Compound  Symmetry  Case  Theory  Result
Al2C3N6  R-3c  -  r2SCAN+SOC  volume 11 Å³ per atom
C8H21NO3Se  P-1  -  r2SCAN+rVV10  electron mass (at 4° from [01−1]) 5.2 m_e; electron mass (at 18° from a) 25 m_e
Ti5Al2C3  R-3m  (0001) surface, ending in Ti over C and, on the other side, ending in Al over Ti and C  r2SCAN meta-GGA  mean surface energy 2.10 J/m²; mean tensile surface stress averaged over directions 1.3 N/m
YZnPO  R-3m  neutral missing oxygen atom, O-rich  r2SCAN meta-GGA  unrelaxed formation energy 6.67 eV; change of net moment 0.0 μB
LaRhSi  P213  -  r2SCAN meta-GGA  highest phonon energy 48 meV
cubic Li2S(110) deposited on tetragonal AlInAs2(112) [zincblende (110)]  -  -  r2SCAN+rVV10 with HSE06 band edges  valence offset (film less substrate) -2.21 eV; conduction offset (film less substrate) 0.71 eV
La3SnGe  Fmmm  -  r2SCAN meta-GGA  electrons per atom (filled shells, Sn 5p) 2.8; band centre from the Fermi level (filled shells, Sn 5p) -2.12 eV; electrons per atom (filled shells, Ge 4s) 1.3; band centre from the Fermi level (filled shells, Ge 4s) -8.02 eV; electrons per atom (filled shells, Ge 4p) 2.9; band centre from the Fermi level (filled shells, Ge 4p) -1.87 eV
Ni4AgCuAl2  R-3m  -  GGA-PBEsol  formation energy -0.3 eV per atom